[r²SCAN+rVV10 with HSE06 band edges] CaSb2O6(10-11) [P-31m] covered by WC(11-20) [P-6m2] (remark: this method failed a lab check: a barrier's change between two metals on one substrate): electron barrier = 0.54 eV, hole barrier = 4.27 eV
[r²SCAN+rVV10 with HSE06 band edges] AlInAs2(100) [P-4m2] [zincblende (110)] covered by VNi3(101) [I4/mmm], coincidence cell 2 (remark: this method failed a lab check: a barrier's change between two metals on one substrate): electron barrier = 0.588 eV, hole barrier = 0.810 eV
[r²SCAN+rVV10 with HSE06 band edges] La2O2S(0001) [P-3m1] covered by SrMg(111) [Pm-3m] (remark: this method failed a lab check: a barrier's change between two metals on one substrate): electron barrier = 0.54 eV, hole barrier = 3.54 eV
[r²SCAN+rVV10 with HSE06 band edges] single-layer MoSSe (S side down)/TiN(110) interface (remark: this method failed a lab check: a barrier's change between two contacts, against spectra): electron barrier = 0.299 eV, hole barrier = 1.65 eV
[r²SCAN+rVV10 with HSE06 band edges] SrMg2As2(0001) [P-3m1] covered by Bi(0001) [R-3m], coincidence cell 2 (remark: this method failed a lab check: a barrier's change between two metals on one substrate): electron barrier = 1.20 eV, hole barrier = 0.654 eV
[r²SCAN+rVV10 with HSE06 band edges] Si2N2O(010) [Cmc2_1] covered by Pt2B(0001) [P6_3/mmc] (remark: this method failed a lab check: a barrier's change between two metals on one substrate): electron barrier = 4.58 eV, hole barrier = 2.07 eV
[r²SCAN+rVV10 with HSE06 band edges] ZnSe(110) [F-43m] covered by TiAl3(001) [I4/mmm] (remark: this method failed a lab check: a barrier's change between two metals on one substrate): electron barrier = 0.554 eV, hole barrier = 1.79 eV
[r²SCAN with HSE06 band edges] Nb5Si3 contact on Si(001), with interfacial Sc (remark: this method failed its lab check): electron barrier = 0.31 eV, hole barrier = 0.81 eV
[r²SCAN with HSE06 band edges] YAg contact on AlN(000-1) (remark: this method failed its lab check): electron barrier = 2.26 eV, hole barrier = 3.35 eV
[r²SCAN with HSE06 band edges] VNi2Ga on SiGe(110) (remark: this method failed its lab check): electron barrier = 0.52 eV, hole barrier = 0.51 eV
[r²SCAN+rVV10 with HSE06 band edges] Cr(110) bonded to Sr-terminated SrHfO3(101) (orthorhombic perovskite type): electron barrier = 1.83 eV
[r²SCAN with HSE06 band edges] NbNi3 contact on Ga2AsSb(001) (remark: this method failed its lab check): electron barrier = 0.12 eV, hole barrier = 0.29 eV